Computed values

NaFeGe2O6 [C2/c] | r2SCAN+U | elastic modulus c46 8.9 GPa
Ba(AsF6)F [P-1] | r2SCAN | elastic modulus c11 75.0 GPa | elastic modulus c12 17.6 GPa | elastic modulus c13 12.2 GPa | elastic modulus c22 59.8 GPa | elastic modulus c23 22.6 GPa | elastic modulus c33 46.8 GPa
monoclinic MgV2O6 (magnesium metavanadate) [C2/c, monoclinic] | r2SCAN | elastic modulus c11 110 GPa | elastic modulus c12 43.9 GPa | elastic modulus c13 40.0 GPa | elastic modulus c22 84.7 GPa | elastic modulus c23 33.7 GPa | elastic modulus c33 114 GPa
TaNbPdPt [P4mm] | r2SCAN | elastic modulus c11 266 GPa | elastic modulus c12 243 GPa | elastic modulus c13 169 GPa | elastic modulus c33 314 GPa | elastic modulus c44 115 GPa | elastic modulus c66 107 GPa
tetragonal magnesium gallium rhodium oxide MgGaRhO4 [P4122, tetragonal] | r2SCAN | elastic modulus c11 310 GPa | elastic modulus c12 141 GPa | elastic modulus c13 150 GPa | elastic modulus c33 307 GPa | elastic modulus c44 89.4 GPa | elastic modulus c66 76.6 GPa
tetragonal Mg-Pd-Zn compound Mg2Pd9Zn [P4/mmm, tetragonal] | r2SCAN | elastic modulus c11 177 GPa | elastic modulus c12 137 GPa | elastic modulus c13 138 GPa | elastic modulus c33 179 GPa | elastic modulus c44 63.3 GPa | elastic modulus c66 62.7 GPa
monoclinic lanthanum yttrium oxide La3Y13O24 [C2, monoclinic] | r2SCAN | elastic modulus c11 224 GPa | elastic modulus c12 106 GPa | elastic modulus c13 89.5 GPa | elastic modulus c22 205 GPa | elastic modulus c23 110 GPa | elastic modulus c33 227 GPa
YSbSe3 [P21/m] | r2SCAN+rVV10 | elastic modulus c46 -1.0 GPa
monoclinic C4H9NO4S [Pc, monoclinic] | r2SCAN+rVV10 | elastic modulus c46 4.0 GPa
cubic Ca-La-Pd compound CaLaPd4 [F-43m, cubic] | r2SCAN | elastic modulus c11 140 GPa | elastic modulus c12 92.6 GPa | elastic modulus c44 47.1 GPa
monoclinic CaVO2(PO4) [P21/c, monoclinic] | r2SCAN | elastic modulus c11 104 GPa | elastic modulus c12 62.0 GPa | elastic modulus c13 69.4 GPa | elastic modulus c22 189 GPa | elastic modulus c23 64.7 GPa | elastic modulus c33 168 GPa
hexagonal yttrium iridium silicide YIr3Si2 [P6/mmm, hexagonal] | r2SCAN | elastic modulus c11 389 GPa | elastic modulus c12 102 GPa | elastic modulus c13 152 GPa | elastic modulus c33 444 GPa | elastic modulus c44 112 GPa